First-principles data

| Formula | Space group | Method | Result |
|---|---|---|---|
| LiBGeO4 | I-4 | DFT (PBEsol) | unit cell volume (14 atoms) 140.3 Å³ |
| Ge2LuNi2 | I4/mmm, tetragonal | hybrid DFT (HSE06) | unit cell volume 155.6 Å³; number of formula units Z 2; volume per atom 15.56 Å³ |
| S2W | R3m, rhombohedral | PBE+D3(BJ) | cell volume V (hexagonal axes, Z = 3) 156.1 Å³ |
| V3W2 | I4/mmm, tetragonal | DFT (r2SCAN) | volume of the unit cell 142.1 Å³; number of formula units Z 2 |
| Nb2P3STa2 | P-6m2, hexagonal | DFT (r2SCAN) | unit cell volume (8 atoms) 126.2 Å³; volume per atom 15.78 Å³ |
| AuGa3Y3 | C2/m, monoclinic | DFT (r2SCAN) | conventional cell volume 629.4 Å³; number of atoms in the cell 28 |
| AcBa2Li2N3 | P3m1, trigonal | rev-vdW-DF2 | cell volume V 168.6 Å³; number of atoms in the cell 8 |
| Cr3Si-type Mo3Si | - | DFT (r2SCAN) | cell volume V 116.6 Å³; number of formula units Z 2; volume per atom 14.57 Å³ |
| Nb2Ta6Ti | P-3m1, trigonal | PET-OMAD-S (machine-learned potential) | cell volume (9 atoms) 157.5 Å³ |
| Ni4ZnPb | P-6m2 | DFT (PBE) | conventional cell volume (6 atoms) 81.70 Å³ |
| AgAl4AuCa6 | I4/mmm, tetragonal | DFT (PBEsol) | cell volume 582.2 Å³; number of formula units Z 2 |
| CoGaSn | F-43m, cubic | rSCAN | unit cell volume (Z = 4) 202.1 Å³ |
| antiperovskite CEr3In | - | DFT (r2SCAN) | unit cell volume 113.5 Å³; number of formula units Z 1 |
| Co4AsP3S4 | Cm | PET-OMat-S (machine-learned potential) | unit cell volume (24 atoms) 334.8 Å³ |
| CuIr2Y2 | Immm, orthorhombic | hybrid DFT (HSE06) | unit cell volume (Z = 2) 195.3 Å³ |
| K2O8PrRbV2 | P-3m1, trigonal | DFT (r2SCAN) | volume of the unit cell 247.8 Å³; number of formula units Z 1; volume per atom 17.70 Å³ |
| Al2SeS2 | I41md | r²SCAN+rVV10 | volume of the unit cell 480.8 Å³; number of atoms in the cell 20 |
| B6Yb | Pm-3m, cubic | HSEsol | conventional cell volume (Z = 1) 69.51 Å³ |
| ordered Zn0.5Cd0.5S0.5Se0.5 | R3m, rhombohedral | DFT-LDA | unit cell volume (hexagonal axes) 271.1 Å³; number of atoms in the cell 12 |
| NiPt7 | Fm-3m, cubic | DFT-LDA | unit-cell volume 459.3 Å³; number of formula units Z 4 |
| Ti3Au2Ga | P4/mmm | DFT (r2SCAN) | unit cell volume (Z = 1) 97.55 Å³; volume per atom 16.26 Å³ |
| MoP2 | Cmc21 | PET-MAD-S 1.6 (machine-learned potential) | conventional cell volume (12 atoms) 177.8 Å³ |
| Fe2GaNi5 | Cmmm, orthorhombic | DFT (r2SCAN) | unit cell volume (Z = 2) 180.3 Å³ |
| Ce3Na3PuS8 | R-3m, rhombohedral | r²SCAN+rVV10 | cell volume V (hexagonal axes, Z = 3) 1145 Å³ |